Computed values

Compound  Space group  Case  Method  Remark  Result  expt.
Sc6Zn6SnPb2  C2/m  9 GPa  LDA  -  density of states N(E) averaged over approximately EF ± 0.4 eV 0.718 states/eV per atom  -
CuAl3As2Te2  P-4m2  -  PBEsol  -  theoretical minimum vertical band gap 0.759 eV  -
BaZn3V2O8(OH)2  R-3m  vanadium-site vacancy, in the growth limit that most favours this defect  r2SCAN with HSE06 band edges  By its imaginary polar vibration the perfect crystal would distort at 0 K, and these numbers are for the undistorted form  E_f(q = -5, EF = E_VBM) 19.99 eV  -
Ba3Pt7Au8  P-62m  -  r²SCAN  -  cell volume per atom 20.7 Å3/atom  -
PbBi2TiO6  R3  -  HSE06  -  minimum optical phonon frequency ω_min at the Γ point (imaginary modes negative) 71.11 cm⁻¹  -
YAuTe2  R3m  at 300 K  r2SCAN+rVV10  -  phonon thermal conductivity in the a direction inside one 100 nm grain 0.82 W m-1 K-1; b-axis lattice thermal conductivity of a single 100 nm grain 0.82 W m-1 K-1; intragrain lattice thermal conductivity along c for a grain size of 100 nm 0.23 W m-1 K-1  -
ZnS  P3m1  at 300 K  r²SCAN  -  lattice contribution to the thermal conductivity 26 W m-1 K-1; kL (no isotope scattering) 29 W m-1 K-1; polycrystalline lattice thermal conductivity (100 nm grain size) 9.1 W m-1 K-1; thermal diffusivity α (lattice only) 14 mm²/s; CV/V 1.91 MJ/(m³ K); anharmonic linewidth/frequency (heat-capacity-weighted, %) 1.8  ZnS (phase not stated): thermal conductivity = 27 W/(m K) (polycrystal, CVD, multispectral grade)
KUSe3  Pnma  -  r2SCAN+rVV10  -  magnetic moment per atom 0.00 μ_B/atom  -
Sc6MnRu5  Immm  -  r²SCAN  -  Drude plasma frequency 4.09 eV; rms electron group velocity at EF 4.24 ×10⁵ m/s; figure of merit ρ0λ 13.4 ×10⁻¹⁶ Ω m²; minimum plasma energy ħω_p 3.68 eV; maximum plasma energy ħω_p 4.50 eV; resistivity–mean free path product along the best axis 11.9 ×10⁻¹⁶ Ω m²  -
TlGe3SbTe5  R3m  (11-20) surface  the study of adsorption in HSE06 (starting from r2SCAN+rVV10's structures)  at this coverage  DFT-HSE06 adsorption energy of atomic hydrogen 0.53 eV  -
SrCoAl6  P4/mmm  -  r²SCAN  -  partial DOS of Sr 4d states at EF per eV and Sr atom 0.34; partial DOS of Co 3d states at EF per eV and Co atom 0.78; partial DOS of Al 3p states at EF per eV and Al atom 0.29  -
CaIr2O6  Pnma  -  r²SCAN  -  average frequency weighted by the Ca partial VDOS 219 cm⁻¹; average frequency weighted by the Ir partial VDOS 187 cm⁻¹; average frequency weighted by the O partial VDOS 441 cm⁻¹  -
HfS2  P63/mmc  -  HSE06  -  theoretical minimum direct band gap 1.78 eV  -
FePtCl6  C2/c  -  r2SCAN+U+rVV10  -  Curie-Weiss temperature θCW -3.9 K  -
BaYPt2  P4/mmm  -  r²SCAN  -  imaginary dielectric function ε2 (interband only) at 0.5 eV 14; imaginary dielectric function ε2 (interband only) at 0.75 eV 11; imaginary dielectric function ε2 (interband only) at 1 eV 6.8; imaginary dielectric function ε2 (interband only) at 1.25 eV 7.2; imaginary dielectric function ε2 (interband only) at 1.5 eV 16; imaginary dielectric function ε2 (interband only) at 2 eV 18  -
Hg2Zn2S3Te  P3m1  -  r²SCAN  -  cell volume per atom 24.7 Å3/atom  -
Li3B7O12  P-1  -  HSE06  -  theoretical minimum direct band gap 7.50 eV; theoretical fundamental gap including spin–orbit effects 7.46 eV  -
Y2RuAgC  P4/mmm  N-on-C substitution, 1 of 6 replaced  PBEsol  -  density of states N(E) averaged over approximately EF ± 0.4 eV 0.431 states/eV per atom  -
Ca2Ni16Zn  R3m  -  r²SCAN  -  shortest Ni–Ni distance 2.35 Å; NN Ni–Zn separation 2.36 Å; NN Ca–Ni separation 2.93 Å  -
C10H18MgN12O6  P-1  -  r2SCAN+rVV10  -  theoretical volume deformation potential of the minimum direct band gap 1.34 eV; bulk modulus −V(∂P/∂V) 16.1 GPa  -
Sr2Ta2O7  Cmcm  Ta 4f core level, reference: tantalum, in space group 229  r²SCAN  -  binding energy relative to the valence band maximum 23.56 eV; core-level shift 1.96 eV; initial-state component of the XPS chemical shift -0.01 eV; screening contribution to the core-level shift 1.97 eV  -
Sc3Zr3MnSb2  P-62m  -  r²SCAN  -  NN Sc–Mn separation 2.69 Å; NN Sc–Sb separation 2.96 Å; NN Zr–Mn separation 3.04 Å  -
andalusite (Al2SiO5)  -  Al-site vacancy, 4e Wyckoff site, (x, y, z) = (0, 0, 0.24)  r2SCAN with HSE06 band edges  -  unpaired electron count at charge -2 1; unpaired electron count at charge -3 0.00  -
tetragonal PbTiO3  P4mm  N-on-O substitution, 2c lattice site at (0.5, 0, 0.35) in reduced coordinates  r2SCAN with HSE06 band edges  -  free-to-bound emission linewidth at 300 K (electron capture in charge state 0) 0.61 eV  -